{"formula": "trigonal Zr₂SbN₂", "sg": "P3̄m1", "xc": "PBEsol", "conventional cell volume (Z = 1) [Å³]": 82.70}
{"formula": "tetragonal LaOsSi₃", "sg": "I4mm", "xc": "PBEsol", "volume of the conventional unit cell (Z = 2) [Å³]": 179.4}
{"formula": "monoclinic SbAsTe₂S", "sg": "P2₁/c", "xc": "HSE06+D3", "conventional cell volume (20 atoms) [Å³]": 550.2, "volume per atom [Å³]": 27.51}
{"formula": "tetragonal Zr₃Zn₂In", "sg": "P4/mmm", "xc": "PET-OMAD-S (machine-learned potential)", "unit cell volume (Z = 1) [Å³]": 113.4}
{"formula": "rhombohedral Rb₃Ag₃As₂", "sg": "R3̄m", "xc": "r²SCAN+rVV10", "unit-cell volume (hexagonal axes) [Å³]": 699.4, "number of atoms in the cell": 24}
{"formula": "hexagonal Ti₃MgN₂", "sg": "P6₃/mmc", "xc": "HISS", "volume of the unit cell (12 atoms) [Å³]": 151.6}
{"formula": "orthorhombic SnSi₂C₃", "sg": "Cmc2₁", "xc": "r2SCAN", "volume of the unit cell (24 atoms) [Å³]": 286.6}
{"formula": "orthorhombic Na₂ZnBr₄", "sg": "Cmmm", "xc": "HSE06", "unit cell volume [Å³]": 401.2, "number of formula units Z": 2}
{"formula": "Rb4SnO3", "sg": "Pbca", "xc": "HSEsol", "volume of the conventional unit cell (64 atoms) [Å³]": 1520, "volume per atom [Å³]": 23.75}
{"formula": "rhombohedral CsLuO₂", "sg": "R3̄m", "xc": "MACE-MPA-0 (machine-learned potential)", "cell volume V (hexagonal axes, Z = 3) [Å³]": 214.3}
{"formula": "orthorhombic CuIr₃", "sg": "Cmmm", "xc": "HSE06", "unit cell volume (8 atoms) [Å³]": 109.1}
{"formula": "monoclinic KRbTlI₃", "sg": "C2/c", "xc": "r2SCAN", "unit cell volume [Å³]": 1112, "number of atoms in the cell": 24}